Computed values

- CaZrO3 (calcium zirconium oxide) (P4/mbm, tetragonal): PBEsol ΘD (elastic) 636.4 K
- Rb2AuBr2Cl2 (P-1, triclinic): r2SCAN+rVV10 formation enthalpy -1.35 eV atom⁻¹
- La2Cu4SnGe3 (P-4m2): HSE06 calculated band gap 0.00 eV
- Bi6CrO12 (R-3, rhombohedral): r2SCAN (remark: elastically unstable) stiffness coefficient c11 108 GPa, stiffness coefficient c12 61.9 GPa, stiffness coefficient c13 48.5 GPa, stiffness coefficient c33 198 GPa, stiffness coefficient c44 9.6 GPa, stiffness coefficient c14 17.4 GPa
- NbPt3 (Pmmn), (001) surface, ending in 2 Pt over NbPt: r2SCAN E_surf 1.92 J/m2
- monoclinic Lu2WO6(001) contacted by tetragonal MnIr(112): r2SCAN+rVV10 with HSE06 band edges (remark: this method failed a lab check: a barrier's change between two metals on one substrate) n-type SBH 1.97 eV, p-type SBH 2.77 eV
- GaI2Cl (P-1, triclinic): r2SCAN+rVV10 shifted to the HSE06 gap direct-transition absorption onset at α = 1 × 10⁴ cm⁻¹ 3.33 eV, calculated offset of the absorption onset above the band gap 0.12 eV, direct-transition absorption onset at α = 10 × 10⁴ cm⁻¹ 4.13 eV, direct contribution to the absorption coefficient at 589 nm 0.00 per μm, η_max of an ideal 0.5 μm thick solar cell (direct transitions only) 2.0 %
- K3MgPu2O9 (Cm, monoclinic): r2SCAN+U volume magnetization μ0M 0.055 T
- Rb2SbB3O8 (P21/c, monoclinic): r2SCAN stiffness coefficient c46 14.5 GPa
- Sn4SSe2Te (P2/m, monoclinic): PBEsol (remark: without LO-TO splitting) highest optical phonon frequency at Γ 159 1/cm
- Cs2Ni2PaS4 (C2/m, monoclinic): r2SCAN shifted to the HSE06 gap static refractive index n(0) 3.20, high-frequency dielectric constant 10.2, refractive index at 589 nm 2.92, long-wavelength Δn 1.103, Δn(589 nm) 0.806, direct-transition absorption onset at α = 1 × 10⁴ cm⁻¹ 0.90 eV
- YCu5 (F-43m, cubic): r2SCAN mean Bader atomic volume of yttrium 14.0 Å3, mean Bader atomic volume of copper 14.2 Å3